Calculated properties

orthorhombic Mo₂RhTi₅ (space group Pbam, orthorhombic); DFT (r2SCAN); partial DOS of Ti 3d states at E_F per eV and Ti atom: 0.83; partial DOS of Mo 4d states at E_F per eV and Mo atom: 0.41; partial DOS of Rh 4d states at E_F per eV and Rh atom: 0.17
cubic FeRuTi₂ (space group Fm3̄m, cubic); DFT (r2SCAN); partial DOS of Ti 3d states at E_F per eV and Ti atom: 0.20; partial DOS of Fe 3d states at E_F per eV and Fe atom: 0.15; partial DOS of Ru 4d states at E_F per eV and Ru atom: 0.088
hexagonal GaHfN₂Ta₂ (space group P6₃/mmc, hexagonal); DFT (r2SCAN); partial DOS of Ga 4s states at E_F per eV and Ga atom: 0.059; partial DOS of Ga 4p states at E_F per eV and Ga atom: 0.18; partial DOS of Hf 5d states at E_F per eV and Hf atom: 0.32; partial DOS of Ta 5d states at E_F per eV and Ta atom: 0.75; partial DOS of N 2p states at E_F per eV and N atom: 0.13
orthorhombic Hf₂Sc₃Zr₃ (space group Immm, orthorhombic); DFT (r2SCAN); partial DOS of Sc 3d states at E_F per eV and Sc atom: 0.99; partial DOS of Hf 5d states at E_F per eV and Hf atom: 1.13; partial DOS of Zr 4d states at E_F per eV and Zr atom: 1.55
Au4In3Sb3 (space group P3m1); DFT (r2SCAN); partial DOS of Au 5d states at E_F per eV and Au atom: 0.096; partial DOS of In 5s states at E_F per eV and In atom: 0.13; partial DOS of In 5p states at E_F per eV and In atom: 0.22; partial DOS of Sb 5s states at E_F per eV and Sb atom: 0.046; partial DOS of Sb 5p states at E_F per eV and Sb atom: 0.45
orthorhombic Ga₇Pd₂Y₃ (space group Cmmm, orthorhombic); DFT (r2SCAN); partial DOS of Y 4d states at E_F per eV and Y atom: 0.59; partial DOS of Pd 4d states at E_F per eV and Pd atom: 0.23; partial DOS of Ga 4s states at E_F per eV and Ga atom: 0.035; partial DOS of Ga 4p states at E_F per eV and Ga atom: 0.31
monoclinic CoKNpS₃ (space group P2₁/m, monoclinic); DFT (r2SCAN); partial DOS of Co 3d states at E_F per eV and Co atom: 0.34; partial DOS of Np 6d states at E_F per eV and Np atom: 0.032; partial DOS of Np 5f states at E_F per eV and Np atom: 0.67; partial DOS of S 3p states at E_F per eV and S atom: 0.025
orthorhombic Au₂Ca₃Zn₉ (space group Immm, orthorhombic); DFT (r2SCAN); partial DOS of Ca 3d states at E_F per eV and Ca atom: 0.52; partial DOS of Au 5d states at E_F per eV and Au atom: 0.060; partial DOS of Zn 3d states at E_F per eV and Zn atom: 0.006
tetragonal B₂LaNiRu (space group I4̄m2, tetragonal); DFT (r2SCAN); partial DOS of La 5d states at E_F per eV and La atom: 0.61; partial DOS of La 4f states at E_F per eV and La atom: 0.11; partial DOS of Ni 3d states at E_F per eV and Ni atom: 0.18; partial DOS of Ru 4d states at E_F per eV and Ru atom: 0.49; partial DOS of B 2p states at E_F per eV and B atom: 0.20
rhombohedral Ca₃LaPd₈ (space group R3m, rhombohedral); DFT (r2SCAN); partial DOS of Ca 3d states at E_F per eV and Ca atom: 0.26; partial DOS of La 5d states at E_F per eV and La atom: 0.96; partial DOS of La 4f states at E_F per eV and La atom: 0.060; partial DOS of Pd 4d states at E_F per eV and Pd atom: 0.36
ScMgPt2Ga4 (space group Amm2); DFT (r2SCAN); partial DOS of Sc 3d states at E_F per eV and Sc atom: 0.73; partial DOS of Pt 5d states at E_F per eV and Pt atom: 0.17; partial DOS of Ga 4s states at E_F per eV and Ga atom: 0.040; partial DOS of Ga 4p states at E_F per eV and Ga atom: 0.30
orthorhombic Ga₃PdSc₄ (space group Pmm2, orthorhombic); DFT (r2SCAN); partial DOS of Sc 3d states at E_F per eV and Sc atom: 0.83; partial DOS of Pd 4d states at E_F per eV and Pd atom: 0.11; partial DOS of Ga 4s states at E_F per eV and Ga atom: 0.015; partial DOS of Ga 4p states at E_F per eV and Ga atom: 0.28
La2Pd2Pt4Si (space group I4/mmm); DFT (r2SCAN); partial DOS of La 5d states at E_F per eV and La atom: 0.31; partial DOS of La 4f states at E_F per eV and La atom: 0.050; partial DOS of Pd 4d states at E_F per eV and Pd atom: 0.19; partial DOS of Pt 5d states at E_F per eV and Pt atom: 0.29; partial DOS of Si 3p states at E_F per eV and Si atom: 0.37
rhombohedral AgPd₃Sr₂ (space group R3̄m, rhombohedral); DFT (r2SCAN); partial DOS of Sr 4d states at E_F per eV and Sr atom: 0.38; partial DOS of Pd 4d states at E_F per eV and Pd atom: 0.18; partial DOS of Ag 4d states at E_F per eV and Ag atom: 0.047
tetragonal Te₄V (space group P4/nbm, tetragonal); r²SCAN+rVV10; partial DOS of V 3d states at E_F per eV and V atom: 0.36; partial DOS of Te 5s states at E_F per eV and Te atom: 0.006; partial DOS of Te 5p states at E_F per eV and Te atom: 0.14
orthorhombic mercuric selenide (space group Pmmn, orthorhombic); r²SCAN+rVV10; partial DOS of Hg 5d states at E_F per eV and Hg atom: 0.00; partial DOS of Se 4p states at E_F per eV and Se atom: 0.003